First-principles data

Compound  Space group  System  Method  Remark  Result
LuGaO3  P63cm  at 600 K  DFT-r2SCAN  -  frequency at 50% cumulative lattice thermal conductivity 55 1/cm; frequency at 90% cumulative lattice thermal conductivity 136 1/cm
Cd4S3Te  Cm, no. 8  -  DFT (LDA)  -  ΔHf -0.6 eV atom⁻¹
In0.125Ga0.875N/GaN on ZnO(0001)  -  -  HSE06+SOC  this method failed a lab check: barrier for holes  valence band offset (In0.125Ga0.875N relative to GaN) 0.056 eV
Ca3C3Cl2  Cmcm, no. 63  -  DFT-r2SCAN  -  cell volume per atom 18 Å³/atom
BiSc3Te2  I4/mmm, no. 139  -  r²SCAN+rVV10  -  optical dielectric constant (real part, 633 nm) 4.3; imaginary part of the dielectric function at 633 nm 7.6
Sr3CaTa2O9  P2_1/c, no. 14  -  DFT-r2SCAN  -  hole effective mass at 7° from the normal to the ab plane 8.4 mₑ; hole effective mass along [010] 15 mₑ; hole eff. mass (7° from a) 28 mₑ
In2CrF5  P-1, no. 2  -  r²SCAN+U  -  shear modulus of elasticity 8.5 GPa; elastic modulus 20.9 GPa; Poisson ratio 0.23; crystal density 4.73 g/cm3; bulk modulus B 4.2 GPa; A^U 16
ZnTiN2  I-42d, no. 122  hole transport  r²SCAN+SOC  -  S (900 K, doping 1e+18 cm⁻³) 800 μV/K; S (900 K, doping 1e+19 cm⁻³) 602 μV/K; S (900 K, doping 1e+20 cm⁻³) 405 μV/K; S (900 K, doping 1e+21 cm⁻³) 216 μV/K
Ti2FeNiPt2Ga2  P-4m2, no. 115  -  DFT-r2SCAN  -  nickel electric field gradient (Vzz) 0.07 ×10²¹ V/m²; EFG asymmetry parameter η at the Ni site 0.00; Ni NQCC (absolute value) 0.273 MHz; highest-frequency Ni NQR line 0.136 MHz; gallium electric field gradient (Vzz) -0.76 ×10²¹ V/m²; EFG asymmetry parameter η at the Ga site 0.67
La4Rh3Ga  Pmm2, no. 25  -  DFT-r2SCAN  -  average interband contribution to Im(ε) in the 800–2500 nm range 39
Sc2Pd2Bi  P4/mbm  -  DFT-r2SCAN  -  DOS at the Fermi level 0.56 per eV per atom
LaSbS2Br2  P2_1/c, no. 14  Te substitutional on Sb, 4e site (0.23, 0.05, 0.96)  r²SCAN+rVV10 with HSE06 band edges  -  emission FWHM at 300 K for hole capture in charge state 0 0.50 eV